compound	space group	functional	remark	result
ZrGeO4	#119	rigid-ion Morse (force field)	doubtful: it relaxed to a cell whose proportions differ from the given one's by over 8%	volume of the unit cell (Z = 2) 147.8 Å³; volume per atom 12.32 Å³
NaOH	#70	PBE	-	conventional cell volume 585.6 Å³; number of formula units Z 16